Simulation summary

tetragonal Sc<sub>5</sub>MgAl<sub>4</sub> (P4/mmm); r²SCAN; resistivity times mean free path along worst axis 43.5 ×10⁻¹⁶ Ω m²
orthorhombic NiZn<sub>2</sub> (Cmcm); r²SCAN; resistivity times mean free path along worst axis 14.6 ×10⁻¹⁶ Ω m²
monoclinic Y<sub>8</sub>Pd<sub>2</sub>Au (C2/m); r²SCAN; resistivity times mean free path along worst axis 32.7 ×10⁻¹⁶ Ω m²; spin polarisation of current 10 %
Sr2YIn3 (Cmmm); r²SCAN; resistivity times mean free path along worst axis 26.7 ×10⁻¹⁶ Ω m²
tetragonal CaMgGa<sub>3</sub> (I-4m2); r²SCAN; resistivity times mean free path along worst axis 33.1 ×10⁻¹⁶ Ω m²
rhombohedral La<sub>2</sub>Mg<sub>16</sub>Zn (R3m); r²SCAN; resistivity times mean free path along worst axis 30.5 ×10⁻¹⁶ Ω m²
AgAu4Zn8 (Pmm2); r²SCAN; resistivity times mean free path along worst axis 21.8 ×10⁻¹⁶ Ω m²
orthorhombic MgAg<sub>5</sub>Au<sub>6</sub> (Cmmm); r²SCAN; resistivity times mean free path along worst axis 11.3 ×10⁻¹⁶ Ω m²
orthorhombic Ni<sub>8</sub>As<sub>2</sub>P (Immm); r²SCAN; resistivity times mean free path along worst axis 22.9 ×10⁻¹⁶ Ω m²
hexagonal SrPdP (P-6m2); r²SCAN; resistivity times mean free path along worst axis 76.2 ×10⁻¹⁶ Ω m²
trigonal Hf<sub>2</sub>Rh<sub>3</sub>In (P-3m1); r²SCAN; resistivity times mean free path along worst axis 15.1 ×10⁻¹⁶ Ω m²
tetragonal YbRu<sub>2</sub>Si<sub>2</sub> (I4/mmm); r²SCAN; resistivity times mean free path along worst axis 22.4 ×10⁻¹⁶ Ω m²